Calculated properties

Formula, Space group, Method, Remark, Result
Co₂NiSn, P4/mmm, SevenNet-l3i5 (machine-learned potential), -, volume of the unit cell (4 atoms) 52.26 Å³
LaAuO₂, R3̄m, DFT-r2SCAN, -, volume of the conventional unit cell (hexagonal axes) 234.5 Å³; number of atoms in the cell 12
MnFeCoIn, F4̄3m, DFT-PBEsol, -, cell volume V (16 atoms) 207.7 Å³; volume per atom 12.98 Å³
LiMgLa2Co2Si4, C222, DFT-PBEsol, -, cell volume V (Z = 2) 342.6 Å³
Zr₂NbCN₂, Imm2, DFT-PBEsol, -, cell volume V 139.2 Å³; number of atoms in the cell 12
WSSe, P3m1, PBE+D3(BJ), -, unit cell volume 223.2 Å³; number of atoms in the cell 12; volume per atom 18.60 Å³
CsBiSb, C2/m, r²SCAN+rVV10, -, cell volume (12 atoms) 530.0 Å³
YFCl₂, C2/c, r²SCAN-L, -, cell volume 324.2 Å³; number of atoms in the cell 16
CaTiO(PO₄), C2/c, r²SCAN+U, -, cell volume V 376.6 Å³; number of atoms in the cell 32
Ag2MgSiTe4, I-4, PET-OMat-S (machine-learned potential), -, cell volume 511.8 Å³; number of formula units Z 2
FeRu2Rh, I-4m2, DFT-r2SCAN, not the ground state, unit-cell volume 106.3 Å³; number of formula units Z 2
W₃Ru, Immm, r²SCAN+SOC, -, unit-cell volume 123.5 Å³; number of formula units Z 2
LaCO, C2/m, PET-OMAD-S (machine-learned potential), -, cell volume V 204.4 Å³; number of atoms in the cell 12
Mg4Pd2Ag3, P-3m1, DFT-r2SCAN, -, unit cell volume 152.4 Å³; number of atoms in the cell 9
LiGaGe, F4̄3m, vdW-DF-cx, -, unit cell volume 219.8 Å³; number of atoms in the cell 12
U₂Rh₃Ge₅, Cmc2₁, DFT-r2SCAN, -, cell volume V 711.2 Å³; number of atoms in the cell 40; volume per atom 17.78 Å³
SrZnBr₄, I4₁/a, DFT-r2SCAN, -, unit cell volume (24 atoms) 725.0 Å³
NiO, R3̄m, rigid-ion Morse (force field), -, unit cell volume (hexagonal axes) 55.16 Å³; number of atoms in the cell 6
Pb₄Zn₃Se₇, R3m, DFT-PBEsol, -, unit cell volume (hexagonal axes) 997.0 Å³; number of atoms in the cell 42
ordered Sc₀.₇₅In₀.₂₅N, Pm3̄m, DFT-PBEsol, -, volume of the unit cell (8 atoms) 92.94 Å³
Na₄Mg₅Se₅Cl₄, Pmn2₁, DFT-PBEsol, -, volume of the conventional unit cell (36 atoms) 936.4 Å³
H₅P₃O₁₀, P1̄, DFT (LDA), -, unit-cell volume (Z = 1) 157.1 Å³
Hg₃Zn₃SeTe₅, P3m1, DFT-r2SCAN, -, cell volume V 371.8 Å³; number of formula units Z 1; volume per atom 30.98 Å³
MgSn8, I4/mmm, PBEsol+D3(BJ), -, unit-cell volume 442.9 Å³; number of formula units Z 2; volume per atom 24.61 Å³